At the r2SCAN+SOC level, Ba2Cu2HfSe5 [C2/m] (remark: The undoped crystal's own electrons and holes change the coefficient by 10 μV/K or more up to 10¹⁸ per cm³ at 300 K, up to 10¹⁹ at 600 K and up to 10²⁰ at 900 K, and the second set's often at heavier doping and lower temperature too. Those values, of which some even have their sign reversed, hang on the gap, and on giving electrons and holes the same relaxation time. r2SCAN usually makes a gap too narrow. HSE06 gives these bands a gap of 0.67 eV) shows a Seebeck coefficient α at 300 K without doping of -92 μV K⁻¹, a Seebeck coefficient α at 600 K without doping of -82 μV K⁻¹ and a Seebeck coefficient α at 900 K without doping of -70 μV K⁻¹.

According to HSE06+SOC, As3PSi2Zn2 [C2] has a Seebeck coefficient S of the undoped material in its most conductive direction at 900 K of -14 μV K⁻¹, a Seebeck coeff. (intrinsic, 2nd most conductive direction, 900 K) of -156 μV K⁻¹ and an intrinsic thermopower along the third most conductive direction at 900 K of -134 μV K⁻¹.